DFT results

When Al₃BN₃P in Cm, monoclinic is calculated with PBEsol, the unit cell volume is 179.7 Å³, the number of formula units Z is 2 and the volume per atom is 11.23 Å³. We ran PBEsol on bismuth monotelluride in P-3m1, trigonal and found that its unit cell volume (12 atoms) is 403.7 Å³. We ran r2SCAN+rVV10 on SrRhCoSn₂ in P4/nmm, tetragonal and found that its unit cell volume is 208.2 Å³ and its number of formula units Z is 2. We ran r2SCAN+rVV10 on Sr₂MnHgO₂Se₂ in Cm, monoclinic and found that its unit cell volume is 352.5 Å³, its number of formula units Z is 2 and its volume per atom is 22.03 Å³. We ran r2SCAN on KH₃PO₃F in P2₁/c, monoclinic and found that its unit cell volume is 445.0 Å³ and its number of atoms in the cell is 36. We ran WC on boron monophosphide in P-6m2, hexagonal and found that its unit cell volume (2 atoms) is 20.56 Å³. We ran PBEsol on CuZnHgBSe4 in C2 and found that its unit cell volume (Z = 2) is 327.5 Å³. We ran r2SCAN+rVV10 on Fr3Bi2Cl9 in R3m and found that its unit cell volume (hexagonal axes, Z = 3) is 1391 Å³. We ran SevenNet-l3i5 (machine-learned potential) on MgZr₂O₅ in Cmcm, orthorhombic and found that its unit cell volume (32 atoms) is 446.6 Å³. We ran HSE12s on Ca₂GeAl in Cmcm, orthorhombic and found that its unit cell volume (16 atoms) is 386.7 Å³. When CsTlBe₂F₈ in C2/m, monoclinic is calculated with r2SCAN, the unit cell volume (24 atoms) is 392.6 Å³. We ran r2SCAN on Rb2Tl7Br9 in Amm2 and found that its unit cell volume (36 atoms) is 1522 Å³ and its volume per atom is 42.29 Å³. We ran r2SCAN+U+rVV10 on CrTiO₃ in Ibca, orthorhombic and found that its unit cell volume is 834.4 Å³ and its number of formula units Z is 16. When AgIrCu₂Al₂ in Fmm2, orthorhombic is calculated with HSE06, the unit cell volume is 359.6 Å³, the number of formula units Z is 4 and the volume per atom is 14.99 Å³. When alluaudite NaMnFe₂(PO₄)₃ is calculated with r2SCAN+U, the unit cell volume (Z = 4) is 880.8 Å³. When ScCrO₄ in I4₁/amd, tetragonal is calculated with r2SCAN, the unit cell volume is 277.9 Å³, the number of formula units Z is 4 and the volume per atom is 11.58 Å³. We ran r2SCAN+U on CoS₂O₆ in R-3, rhombohedral and found that its unit cell volume (hexagonal axes, 27 atoms) is 346.1 Å³ and its volume per atom is 12.82 Å³. We ran r2SCAN on Ti2CrPt in Ama2 (remark: not the ground state; doubtful) and found that its unit cell volume (Z = 4) is 242.4 Å³. We ran PBEsol on CoPd in R-3m and found that its unit cell volume (hexagonal axes, 6 atoms) is 76.40 Å³ and its volume per atom is 12.73 Å³. When Sc2CoAl8 in P4/mmm is calculated with LDA, the unit cell volume (11 atoms) is 173.6 Å³. When Ge₂SeTe in P2₁/m, monoclinic is calculated with r2SCAN+rVV10, the unit cell volume is 417.1 Å³ and the number of formula units Z is 4. We ran r2SCAN+rVV10 on Ag₂SiTe₃ in Cc, monoclinic and found that its unit cell volume (Z = 4) is 675.6 Å³ and its volume per atom is 28.15 Å³. When MoSi₇C₈ in R3m, rhombohedral is calculated with r2SCAN, the unit cell volume (hexagonal axes) is 511.2 Å³ and the number of atoms in the cell is 48. When Mg₃SSe₂ in P3m1, trigonal is calculated with LDA, the unit cell volume (12 atoms) is 290.5 Å³. We ran SevenNet-l3i5 (machine-learned potential) on GaAlNAs in P3m1, trigonal and found that its unit cell volume is 68.32 Å³ and its number of atoms in the cell is 4. When AsTeS₅ in P1, triclinic is calculated with r2SCAN+rVV10, the unit cell volume is 408.7 Å³, the number of atoms in the cell is 14 and the volume per atom is 29.19 Å³. When InAg2Sb in R-3m is calculated with PET-OMat-S (machine-learned potential) (remark: doubtful: it relaxed to a cell whose proportions differ from the given one's by over 8%), the unit cell volume (hexagonal axes, 12 atoms) is 273.8 Å³ and the volume per atom is 22.82 Å³. We ran r2SCAN on Mn₂HfS₄ in P4₁22, tetragonal and found that its unit cell volume is 581.3 Å³, its number of formula units Z is 4 and its volume per atom is 20.76 Å³. When AuCuAl2 in P3m1 is calculated with PET-MAD-S 1.6 (machine-learned potential), the unit cell volume (4 atoms) is 60.90 Å³. We ran HSE06+D3 on CaBi₂Se₂S₂ in R-3m, rhombohedral and found that its unit cell volume (hexagonal axes) is 534.7 Å³ and its number of atoms in the cell is 21. When wurtzite cadmium(II) selenide is calculated with MS2, the unit cell volume is 114.9 Å³ and the number of atoms in the cell is 4. When AlB₄P₃As₂ in R3m, rhombohedral is calculated with PBEsol, the unit cell volume (hexagonal axes) is 418.2 Å³ and the number of formula units Z is 3.